Computed values

We ran r²SCAN, harmonic on orthorhombic CaCuGa4 [Cmcm, no. 63] (element: Ga) and found that its upper-to-lower edge frequency ratio of the lowest phonon band gap (r2SCAN, 1 if no gap) is 1, its r2SCAN zero-point vibrational energy is 25.7 meV per atom, its entropy of lattice vibrations at 298 K at the r2SCAN level is 228.0 J/(mol K), its average vibrational frequency of Ga (r2SCAN) is 123 cm-1, its mean force constant of Ga (r2SCAN) is 74 N/m and its RMS displacement of Ga along one axis at 0 K (r2SCAN) is 0.0489 Å. We ran r²SCAN, harmonic on trigonal MnPtAsO6 [P-31c, no. 163] and found that its upper-to-lower edge frequency ratio of the lowest phonon band gap (r2SCAN, 1 if no gap) is 1.03, its r2SCAN zero-point vibrational energy is 77.1 meV per atom and its entropy of lattice vibrations at 298 K at the r2SCAN level is 139.5 J/(mol K). We ran r²SCAN, harmonic on orthorhombic PbTi2O6 [Pbcn, no. 60] and found that its upper-to-lower edge frequency ratio of the lowest phonon band gap (r2SCAN, 1 if no gap) is 1, its r2SCAN zero-point vibrational energy is 67.6 meV per atom and its entropy of lattice vibrations at 298 K at the r2SCAN level is 164.7 J/(mol K). We ran r²SCAN, harmonic on cubic niobium monocarbide (NbC) and found that its upper-to-lower edge frequency ratio of the lowest phonon band gap (r2SCAN, 1 if no gap) is 2.17, its r2SCAN zero-point vibrational energy is 69.8 meV per atom and its entropy of lattice vibrations at 298 K at the r2SCAN level is 36.4 J/(mol K). Measurements on it find a standard entropy of 35.4 J/(mol K) (298 K).